Q: What does r2SCAN+rVV10 give for AuPd₃Te₆ (space group R3, no. 146)?
A: The energy above hull is 106 meV/atom, the cohesive energy is 3.43 eV/atom, the states at Fermi level is 0.51 per eV per atom, the unenhanced Sommerfeld coefficient is 12.1 mJ/(mol K²), the density is 8.42 g/cm³ and the formation energy with spin-orbit coupling is -0.205 eV/atom.

Q: What does DFT-r2SCAN give for MgAgAl (space group Pnma)?
A: The energy above hull is 27 meV/atom, the cohesive energy is 2.85 eV/atom, the states at Fermi level is 0.28 per eV per atom, the unenhanced Sommerfeld coefficient is 2.01 mJ/(mol K²) and the density is 4.83 g/cm³.

Q: What does DFT-r2SCAN give for ZnZrSb₂ (space group Amm2, no. 38)?
A: The energy above hull is 65 meV/atom, the cohesive energy is 3.48 eV/atom, the states at Fermi level is 0.53 per eV per atom, the unenhanced Sommerfeld coefficient is 5.04 mJ/(mol K²), the density is 7.39 g/cm³ and the formation energy with spin-orbit coupling is -0.422 eV/atom.

Q: What does DFT-r2SCAN give for Al₅MgSc₆ (space group Cmmm, no. 65)?
A: The energy above hull is 1 meV/atom, the cohesive energy is 4.08 eV/atom, the states at Fermi level is 0.43 per eV per atom, the unenhanced Sommerfeld coefficient is 12.1 mJ/(mol K²) and the density is 3.01 g/cm³.